DFT results

## Sr2Ni3RhGe4 (P-4m2, no. 115)
r²SCAN results
remark: metallic, and in good metals electrons carry most of the heat
Pugh's ductility index (B/G): 2.00
compressional wave velocity: 4.78 km s⁻¹
transverse speed of sound: 2.62 km s⁻¹
average acoustic velocity: 2.92 km s⁻¹
Debye temperature: 334 K
minimum lattice thermal conductivity κ_min: 0.83 W/(m K)

## CuRhS2 (R3m, no. 160)
r²SCAN results
Pugh's ductility index (B/G): 2.53
compressional wave velocity: 5.56 km s⁻¹
transverse speed of sound: 2.83 km s⁻¹
average acoustic velocity: 3.17 km s⁻¹
Debye temperature: 373 K
minimum lattice thermal conductivity κ_min: 0.98 W/(m K)

## MnPd9In2 (P4/mmm, no. 123)
r²SCAN results
remark: metallic, and in good metals electrons carry most of the heat
Pugh's ductility index (B/G): 3.48
compressional wave velocity: 4.50 km s⁻¹
transverse speed of sound: 2.05 km s⁻¹
average acoustic velocity: 2.31 km s⁻¹
Debye temperature: 275 K
minimum lattice thermal conductivity κ_min: 0.77 W/(m K)

## Mg5WRh6 (Immm)
r²SCAN results
remark: metallic, and in good metals electrons carry most of the heat
Pugh's ductility index (B/G): 1.88
compressional wave velocity: 5.35 km s⁻¹
transverse speed of sound: 2.98 km s⁻¹
average acoustic velocity: 3.32 km s⁻¹
Debye temperature: 403 K
minimum lattice thermal conductivity κ_min: 1.0 W/(m K)

## NbVNi6 (Pmm2, no. 25)
r²SCAN results
remark: metallic, and in good metals electrons carry most of the heat
Pugh's ductility index (B/G): 2.75
compressional wave velocity: 6.22 km s⁻¹
transverse speed of sound: 3.08 km s⁻¹
average acoustic velocity: 3.46 km s⁻¹
Debye temperature: 456 K
minimum lattice thermal conductivity κ_min: 1.4 W/(m K)

## Ba5Ag4Zn (P4/mmm)
r²SCAN results
remark: metallic, and in good metals electrons carry most of the heat
Pugh's ductility index (B/G): 2.03
compressional wave velocity: 2.68 km s⁻¹
transverse speed of sound: 1.46 km s⁻¹
average acoustic velocity: 1.63 km s⁻¹
Debye temperature: 150 K
minimum lattice thermal conductivity κ_min: 0.30 W/(m K)

## MnCoPtAl (F-43m, no. 216)
r²SCAN results
remark: metallic, and in good metals electrons carry most of the heat
Pugh's ductility index (B/G): 2.10
compressional wave velocity: 5.38 km s⁻¹
transverse speed of sound: 2.90 km s⁻¹
average acoustic velocity: 3.24 km s⁻¹
Debye temperature: 408 K
minimum lattice thermal conductivity κ_min: 1.1 W/(m K)

## MgRuGa2 (P21/c)
r²SCAN results
remark: metallic, and in good metals electrons carry most of the heat
Pugh's ductility index (B/G): 2.23
compressional wave velocity: 5.01 km s⁻¹
transverse speed of sound: 2.65 km s⁻¹
average acoustic velocity: 2.97 km s⁻¹
Debye temperature: 347 K
minimum lattice thermal conductivity κ_min: 0.89 W/(m K)

## ZrCoNiSi2 (I-4m2, no. 119)
r²SCAN results
remark: metallic, and in good metals electrons carry most of the heat
Pugh's ductility index (B/G): 1.73
compressional wave velocity: 7.02 km s⁻¹
transverse speed of sound: 4.01 km s⁻¹
average acoustic velocity: 4.46 km s⁻¹
Debye temperature: 557 K
minimum lattice thermal conductivity κ_min: 1.5 W/(m K)

## inverse spinel CuGa2O4 (P4_122, no. 91)
r²SCAN results
Pugh's ductility index (B/G): 2.54
compressional wave velocity: 6.93 km s⁻¹
transverse speed of sound: 3.52 km s⁻¹
average acoustic velocity: 3.94 km s⁻¹
Debye temperature: 541 K
minimum lattice thermal conductivity κ_min: 1.6 W/(m K)

## BaMg3Au (P2_1/m, no. 11)
r²SCAN results
remark: metallic, and in good metals electrons carry most of the heat
Pugh's ductility index (B/G): 2.75
compressional wave velocity: 3.16 km s⁻¹
transverse speed of sound: 1.56 km s⁻¹
average acoustic velocity: 1.75 km s⁻¹
Debye temperature: 174 K
minimum lattice thermal conductivity κ_min: 0.39 W/(m K)

## CaCo4O8 (C2/m)
r²SCAN+U results
Pugh's ductility index (B/G): 1.77
compressional wave velocity: 6.42 km s⁻¹
transverse speed of sound: 3.64 km s⁻¹
average acoustic velocity: 4.05 km s⁻¹
Debye temperature: 534 K
minimum lattice thermal conductivity κ_min: 1.5 W/(m K)